Computed values

Within GGA-PBEsol, YCoAl₅ [P4/mmm, tetragonal] is found to have a resistivity of a square wire of width 8 nm at 300 K of 19.9 uOhm cm.
2H-metallic silver was studied in MS2 (remark: doubtful), where its average vF equals 12.79 10⁵ m/s.
CaHgSnSe₃ [P6̄, hexagonal] (lattice fixed to that of CaHgGeSe₃) was studied in TASK, where its theoretical Eg^dir equals 1.536 eV.
Within r2SCAN+U, olivine cobalt(III) phosphate is found to have a D_calc of 3.82 g/cm3 and an energy above the convex hull of competing phases of 53 meV/atom.